First-principles data

crystal & symmetry & method & result \\
\hline
MgPd2Ag & C2/m & PET-OMAD-S (machine-learned potential) & volume of the unit cell (8 atoms) 123.6 Å³ \\
BaSrGe2O6 & Fm-3m & MACE-MPA-0 (machine-learned potential) & volume of the unit cell 481.5 Å³; number of formula units Z 4 \\
monoclinic Nb3CoNi7 & Cm & MACE-MPA-0 (machine-learned potential) & volume of the unit cell 279.7 Å³; number of formula units Z 2 \\
tetragonal MgPt5Ag2 & P4/mmm & DFT-r2SCAN & volume of the unit cell 125.6 Å³; number of formula units Z 1 \\
PbSeO3 & P21/m & optB86b-vdW & volume of the unit cell 158.9 Å³; number of formula units Z 2 \\
rhombohedral SiC3 & R3m & DFT-PBEsol & volume of the unit cell (hexagonal axes, Z = 3) 96.68 Å³ \\
Ag2TaNbTe5 & P1 & r2SCAN+rVV10 & volume of the unit cell (18 atoms) 476.8 Å³ \\
RuPdGe2 & Pmn21 & DFT-PBE & volume of the unit cell 125.0 Å³; number of formula units Z 2; volume per atom 15.62 Å³ \\
diamond-cubic germanium & Fd-3m & r2SCAN+D3 & volume of the unit cell (8 atoms) 180.2 Å³ \\
monoclinic Mg2CdZnSe4 & Cm & DFT-r2SCAN & volume of the unit cell 415.3 Å³; number of formula units Z 2 \\
monoclinic rubidium hydrosulfide (RbHS) & P2_1/m & DFT-r2SCAN & volume of the unit cell 159.5 Å³; number of atoms in the cell 6; volume per atom 26.58 Å³ \\
cubic RhPtSi & F-43m & DFT-PBEsol & volume of the unit cell 175.8 Å³; number of atoms in the cell 12; volume per atom 14.65 Å³ \\
Ag2GaAlO4 & I-4 & DFT-r2SCAN & volume of the unit cell 210.0 Å³; number of formula units Z 2 \\
cubic copper(II) sulfide (CuS) & Fm-3m & HISS & volume of the unit cell (8 atoms) 114.6 Å³ \\
rhombohedral ordered Ga0.5In0.5N & R-3m & PET-OMat-S+D3(BJ) (machine-learned potential) & volume of the unit cell (hexagonal axes, 12 atoms) 133.6 Å³ \\
B2 AlRu & - & DFT (LDA) & volume of the unit cell (Z = 1) 25.82 Å³ \\